Compound; Space group; Method; Result; experiment
InS (indium sulfide); Pnnm, orthorhombic; r²SCAN; "electron mass (along b) 0.23 m_e; electron mass (along c) 0.51 m_e; electron mass (along a) 0.75 m_e"; electron mass 0.4 m_e (orthorhombic)
K4NaI5 (potassium sodium iodide); R-3m, rhombohedral; r²SCAN+rVV10; "electron mass (in the ab plane) 0.33 m_e; electron mass (along c) 0.34 m_e"; -
CdZnS2 (cadmium zinc sulfide); Pmn2_1, orthorhombic; r²SCAN; "electron mass (along c) 0.18 m_e; electron mass (along b) 0.19 m_e; electron mass (along a) 0.19 m_e"; -
Ca2TaWO6 (calcium tantalum tungsten oxide); P2_1/c, monoclinic; r²SCAN+U; "electron mass (normal to the ab plane) 1.1 m_e; electron mass (along a) 5.3 m_e; electron mass (along b) 6.3 m_e"; -